Formula  Symmetry  Functional  Result
Co  Im-3m  CHGNet 0.3.0 (machine-learned potential)  volume of the unit cell 22.03 Å³; number of atoms in the cell 2; volume per atom 11.01 Å³
Li4Cr3F12  C2  r2SCAN+U  volume of the unit cell (38 atoms) 388.4 Å³; volume per atom 10.22 Å³
CaPtB2O6  No. 148  r2SCAN  volume of the unit cell (hexagonal axes, 30 atoms) 318.9 Å³
TaHf2Te6  No. 12  r2SCAN+rVV10  volume of the unit cell (Z = 2) 531.1 Å³
RbKS  Pnma  PET-OMat-S+D3(BJ) (machine-learned potential)  volume of the unit cell (12 atoms) 379.8 Å³; volume per atom 31.65 Å³
SnAu2GeAs2  No. 1  HSE06  volume of the unit cell 141.7 Å³; number of formula units Z 1
LiCaBi  Pnma  r2SCAN+rVV10  volume of the unit cell (12 atoms) 307.3 Å³; volume per atom 25.61 Å³
CaZn5  P6/mmm  WC  volume of the unit cell (Z = 1) 100.2 Å³